First-principles data

Task: estimate the r2SCAN result for As on Si's site next to Ga on Si's site in 4H-SiC (space group P63mc).
Answer: binding energy (As_Si• + Ga_Si′ -> (As_Si–Ga_Si)×, positive = bound) 0.46 eV

Task: estimate the PBE0 result for W on the In site neighboring a H interstitial (W_In–Hᵢ) in InGaZnO₄ (indium gallium zinc oxide) (space group P2/m, monoclinic) (ordered arrangement of the alloy atoms) (remark: W_In–H_i(+4) may not be converged; W_In(+3) may not be converged).
Answer: binding energy (W_In••• + Hᵢ• -> (W_In–Hᵢ)••••, positive = bound) -0.66 eV

Q: What does HSE06 give for a H interstitial neighboring a H interstitial (Hᵢ–Hᵢ) in rutile tin(IV) oxide?
A: The binding energy (Hᵢ• + Hᵢ• -> (Hᵢ–Hᵢ)••, positive = bound) is -0.31 eV.

Task: estimate the HSE06 result for a vacancy on the Si sublattice neighboring a H interstitial (V_Si–Hᵢ) in sinoite (disilicon dinitride oxide) (remark: v_Si–H_i(-3) may not be converged; v_Si(-4) may not be converged; v_Si can rearrange into a lower defect).
Answer: binding energy (n-type limit, EF = Ec, positive = bound) -0.26 eV

Q: What does r2SCAN give for C on the Si site neighboring S on the O site (CSi–SO) in alpha-quartz silicon(IV) oxide (space group P3₂21, trigonal) (remark: C_Si–S_O can rearrange into a lower defect; the host may rearrange around C_Si–S_O(+2))?
A: The binding energy (C_Si• + S_O• -> (C_Si–S_O)••, positive = bound) is 1.78 eV.

Q: What does HSE06 give for a vacancy of O next to interstitial H in beta-Ga2O3 (space group C2/m)?
A: The binding energy (V_O•• + Hᵢ• -> (V_O–Hᵢ)•••, positive = bound) is -0.51 eV.

Q: What does r2SCAN give for Hf on the Zr site neighboring N on the O site (HfZr–NO) in monoclinic zirconium(IV) oxide (space group P2₁/c, monoclinic)?
A: The binding energy (Hf_Zr× + N_O•••• -> (Hf_Zr–N_O)••••, positive = bound) is 0.01 eV, the binding energy (Hf_Zr× + N_O•• -> (Hf_Zr–N_O)••, positive = bound) is 0.05 eV and the binding energy (Hf_Zr× + N_O′ -> (Hf_Zr–N_O)′, positive = bound) is 0.00 eV.

Q: What does HSE06 give for Mg on Hf's site next to S on O's site in monoclinic HfO2 (space group P21/c) (remark: Mg_Hf–S_O(+6) may not be converged; the host may rearrange around Mg_Hf(+2); S_O(+8) may not be converged)?
A: The binding energy (Fermi level at the host's own trapped hole's level, positive = bound) is 2.42 eV.

Task: estimate the HSE06 result for B on the Si site neighboring an O interstitial (B_Si–Oᵢ) in beta-trisilicon tetranitride (remark: the host may rearrange around B_Si–O_i(-3); B_Si–O_i can rearrange into a lower defect; the host may rearrange around O_i(-2)).
Answer: binding energy (B_Si′ + Oᵢ′′ -> (B_Si–Oᵢ)′′′, positive = bound) -0.51 eV

Task: estimate the r2SCAN result for C on O's site next to a vacancy of O in bixbyite In2O3 (space group Ia-3) (remark: the host may rearrange around C_O–v_O(+4)).
Answer: binding energy (C_O•• + V_O•• -> (C_O–V_O)••••, positive = bound) -0.09 eV

Q: What does r2SCAN give for Ca on the Al site neighboring a vacancy on the Al sublattice (CaAl–VAl) in wurtzite aluminium nitride (space group P6₃mc, hexagonal) (remark: Ca_Al–v_Al can rearrange into a lower defect; v_Al can rearrange into a lower defect)?
A: The binding energy (Ca_Al′ + V_Al′ -> (Ca_Al–V_Al)′′, positive = bound) is -0.10 eV and the binding energy (Ca_Al′ + V_Al′′ -> (Ca_Al–V_Al)′′′, positive = bound) is -0.34 eV.

Q: What does r2SCAN give for Al on Zn's site next to In on Zn's site in zinc-blende ZnSe (space group F-43m)?
A: The binding energy (Al_Zn• + In_Zn• -> (Al_Zn–In_Zn)••, positive = bound) is -0.37 eV.

Q: What does r2SCAN give for a H interstitial neighboring an O interstitial (Hᵢ–Oᵢ) in elemental silicon-I?
A: The binding energy (Hᵢ• + Oᵢ× -> (Hᵢ–Oᵢ)•, positive = bound) is 0.32 eV and the binding energy (Hᵢ′ + Oᵢ× -> (Hᵢ–Oᵢ)′, positive = bound) is 0.48 eV.

Task: estimate the HSE06 result for a substitutional B atom neighboring a substitutional O atom (BC–OC) in cubic diamond (carbon).
Answer: binding energy (p-type limit, EF = Ev, positive = bound) 3.79 eV, binding energy (EF = Ev + Eg/2, positive = bound) 2.26 eV, binding energy (n-type limit, EF = Ec, positive = bound) 0.42 eV and binding energy (neutral pair from neutral constituents, positive = bound) 4.91 eV

Q: What does r2SCAN give for Al on Zr's site next to La on Zr's site in HfZrO4 (space group Pc) (an ordered alloy) (remark: the host may rearrange around Al_Zr–La_Zr(0))?
A: The binding energy (Al_Zr× + La_Zr× -> (Al_Zr–La_Zr)×, positive = bound) is 1.22 eV.

Task: estimate the HSE06 result for La on the Hf site neighboring La on the Hf site (LaHf–LaHf) in zircon-type hafnium(IV) silicate.
Answer: binding energy (p-type limit, EF = Ev, positive = bound) -0.36 eV, binding energy (EF = Ev + Eg/2, positive = bound) -0.27 eV, binding energy (n-type limit, EF = Ec, positive = bound) -0.27 eV and binding energy (neutral pair from neutral constituents, positive = bound) 0.00 eV

Q: What does r2SCAN give for Y on La's site next to interstitial H in hexagonal La2O3 (space group P-3m1)?
A: The binding energy (Y_La× + Hᵢ• -> (Y_La–Hᵢ)•, positive = bound) is 0.24 eV and the binding energy (Y_La× + Hᵢ′ -> (Y_La–Hᵢ)′, positive = bound) is 0.10 eV.

Task: estimate the HSE06 result for F on the O site neighboring Ga on the Zn site (FO–GaZn) in wurtzite zinc monoxide (space group P6₃mc, hexagonal).
Answer: binding energy (p-type limit, EF = Ev, positive = bound) -0.90 eV, binding energy (EF = Ev + Eg/2, positive = bound) -0.90 eV, binding energy (n-type limit, EF = Ec, positive = bound) -0.90 eV and binding energy (neutral pair from neutral constituents, positive = bound) -0.90 eV

Task: estimate the HSE06 result for Mg on Ti's site next to a vacancy of O in anatase TiO2 (space group I41/amd) (remark: Mg_Ti–v_O(+2) is lower with its parts further apart; the host may rearrange around Mg_Ti–v_O(+2)).
Answer: binding energy (Mg_Ti× + V_O•• -> (Mg_Ti–V_O)••, positive = bound) 0.19 eV

Q: What does HSE06 give for a Ga antisite on the As site neighboring a vacancy on the As sublattice (GaAs–VAs) in zinc-blende gallium monoarsenide (remark: Ga_As–v_As can rearrange into a lower defect; v_As can rearrange into a lower defect)?
A: The binding energy (p-type limit, EF = Ev, positive = bound) is 0.43 eV, the binding energy (EF = Ev + Eg/2, positive = bound) is 0.86 eV and the binding energy (neutral pair from neutral constituents, positive = bound) is 1.24 eV.

Task: estimate the HSE06 result for Mn on the Ga site neighboring a Ga self-interstitial (Mn_Ga–Gaᵢ) in wurtzite gallium mononitride (space group P6₃mc, hexagonal) (remark: Mn_Ga–Ga_i(+1) has rearranged away from the named sites).
Answer: binding energy (n-type limit, EF = Ec, positive = bound) 1.82 eV and binding energy (neutral pair from neutral constituents, positive = bound) 3.42 eV

Q: What does PBE0 give for F on the O site neighboring a H interstitial (F_O–Hᵢ) in cubic yttrium sesquioxide (space group Ia3̄, cubic)?
A: The binding energy (F_O• + Hᵢ• -> (F_O–Hᵢ)••, positive = bound) is -0.25 eV, the binding energy (F_O• + Hᵢ′ -> (F_O–Hᵢ)×, positive = bound) is 0.42 eV, the binding energy (F_O× + Hᵢ′ -> (F_O–Hᵢ)′, positive = bound) is 0.15 eV and the binding energy (F_O′ + Hᵢ′ -> (F_O–Hᵢ)′′, positive = bound) is -0.28 eV.

Task: estimate the r2SCAN result for Cl on S's site next to a vacancy of Zn in zinc-blende ZnS (space group F-43m).
Answer: binding energy (Cl_S• + V_Zn′′ -> (Cl_S–V_Zn)′, positive = bound) 1.44 eV

Task: estimate the HSE06 result for Mg on the Ga site neighboring a vacancy on the P sublattice (MgGa–VP) in cubic gallium monophosphide (remark: v_P can rearrange into a lower defect).
Answer: binding energy (Mg_Ga′ + V_P••• -> (Mg_Ga–V_P)••, positive = bound) 1.31 eV, binding energy (Mg_Ga′ + V_P• -> (Mg_Ga–V_P)×, positive = bound) 1.05 eV, binding energy (Mg_Ga′ + V_P× -> (Mg_Ga–V_P)′, positive = bound) 0.91 eV, binding energy (Mg_Ga′ + V_P′ -> (Mg_Ga–V_P)′′, positive = bound) 0.30 eV and binding energy (Mg_Ga′ + V_P′′ -> (Mg_Ga–V_P)′′′, positive = bound) 0.19 eV